Computed values

Boltzmann equation in r2SCAN+rVV10 run on CaBi2O4 (C2/m) finished: off-diagonal share of the lattice thermal conductivity at 300 K from r2SCAN Boltzmann transport = 6.92 %, ratio of maximum to minimum directional lattice thermal conductivity at 300 K from the Boltzmann transport equation with the r2SCAN functional = 2.33, smallest eigenvalue of the κL tensor at 300 K (r2SCAN-BTE) = 2.72 W/m-K, mean relative spectral width of the phonon modes at 300 K from Boltzmann transport theory at the r²SCAN level = 3.27 %, average κ_lat (r2SCAN+vdW, 300 K) = 4.1 W/m-K
Boltzmann equation in r2SCAN run on GaSc3O6 (R-3) finished: off-diagonal share of the lattice thermal conductivity at 300 K from r2SCAN Boltzmann transport = 6.36 %, ratio of maximum to minimum directional lattice thermal conductivity at 300 K from the Boltzmann transport equation with the r2SCAN functional = 1.09, smallest eigenvalue of the κL tensor at 300 K (r2SCAN-BTE) = 12.03 W/m-K, mean relative spectral width of the phonon modes at 300 K from Boltzmann transport theory at the r²SCAN level = 1.53 %, directionally averaged lattice contribution to the thermal conductivity at 300 K (DFT, r2SCAN) = 12.73 W/m-K
Boltzmann equation in r2SCAN+rVV10 run on Y2TeSe2 (Immm) finished: off-diagonal share of the lattice thermal conductivity at 300 K from r2SCAN Boltzmann transport = 2.17 %, ratio of maximum to minimum directional lattice thermal conductivity at 300 K from the Boltzmann transport equation with the r2SCAN functional = 2.01, smallest eigenvalue of the κL tensor at 300 K (r2SCAN-BTE) = 2.94 W/m-K, mean relative spectral width of the phonon modes at 300 K from Boltzmann transport theory at the r²SCAN level = 2.95 %, κl,avg (300 K, phonon BTE, r2SCAN) = 4.78 W/m-K
Boltzmann equation in r2SCAN run on Nb3N2 (R-3c) finished: off-diagonal share of the lattice thermal conductivity at 300 K from r2SCAN Boltzmann transport = 0.19 %, mean relative spectral width of the phonon modes at 300 K from Boltzmann transport theory at the r²SCAN level = 0.15 %
Boltzmann equation in r2SCAN run on InScF6 (R-3) finished: off-diagonal share of the lattice thermal conductivity at 300 K from r2SCAN Boltzmann transport = 12.19 %, ratio of maximum to minimum directional lattice thermal conductivity at 300 K from the Boltzmann transport equation with the r2SCAN functional = 1.40, smallest eigenvalue of the κL tensor at 300 K (r2SCAN-BTE) = 2.81 W/m-K, mean relative spectral width of the phonon modes at 300 K from Boltzmann transport theory at the r²SCAN level = 4.10 %, directionally averaged lattice contribution to the thermal conductivity at 300 K (DFT, r2SCAN) = 3.19 W/m-K
Boltzmann equation in r2SCAN run on Ga2ZnS4 (P-42m) finished: off-diagonal share of the lattice thermal conductivity at 300 K from r2SCAN Boltzmann transport = 0.49 %, ratio of maximum to minimum directional lattice thermal conductivity at 300 K from the Boltzmann transport equation with the r2SCAN functional = 1.18, smallest eigenvalue of the κL tensor at 300 K (r2SCAN-BTE) = 14.13 W/m-K, mean relative spectral width of the phonon modes at 300 K from Boltzmann transport theory at the r²SCAN level = 0.70 %, κl,avg (300 K, phonon BTE, r2SCAN) = 15.83 W/m-K, average lattice thermal conductivity at 300 K for a grain size of 20 nm (r2SCAN) = 3.4 W/m-K
Boltzmann equation in r2SCAN run on Zn2CdMgSe4 (I-42m) finished: off-diagonal share of the lattice thermal conductivity at 300 K from r2SCAN Boltzmann transport = 1.79 %, ratio of maximum to minimum directional lattice thermal conductivity at 300 K from the Boltzmann transport equation with the r2SCAN functional = 1.09, lowest directional κL at 300 K (r2SCAN) = 7.00 W/m-K, mean relative spectral width of the phonon modes at 300 K from Boltzmann transport theory at the r²SCAN level = 1.02 %, κl,avg (300 K, phonon BTE, r2SCAN) = 7.42 W/m-K
Boltzmann equation in r2SCAN run on ZnGeTeO6 (P312) finished: off-diagonal share of the lattice thermal conductivity at 300 K from r2SCAN Boltzmann transport = 3.20 %, ratio of maximum to minimum directional lattice thermal conductivity at 300 K from the Boltzmann transport equation with the r2SCAN functional = 1.62, smallest eigenvalue of the κL tensor at 300 K (r2SCAN-BTE) = 5.52 W/m-K, mean relative spectral width of the phonon modes at 300 K from Boltzmann transport theory at the r²SCAN level = 1.61 %, directionally averaged lattice contribution to the thermal conductivity at 300 K (DFT, r2SCAN) = 7.8 W/m-K
Boltzmann equation in r2SCAN+rVV10 run on In2AsP (P-4m2) finished: off-diagonal share of the lattice thermal conductivity at 300 K from r2SCAN Boltzmann transport = 0.00 %, ratio of maximum to minimum directional lattice thermal conductivity at 300 K from the Boltzmann transport equation with the r2SCAN functional = 1.07, smallest eigenvalue of the κL tensor at 300 K (r2SCAN-BTE) = 36.00 W/m-K, mean relative spectral width of the phonon modes at 300 K from Boltzmann transport theory at the r²SCAN level = 0.80 %, κl,avg (300 K, phonon BTE, r2SCAN) = 37.78 W/m-K
Boltzmann equation in r2SCAN+rVV10 run on In4TeSe2 (Pnnm) finished: off-diagonal share of the lattice thermal conductivity at 300 K from r2SCAN Boltzmann transport = 15.95 %, mean relative spectral width of the phonon modes at 300 K from Boltzmann transport theory at the r²SCAN level = 3.22 %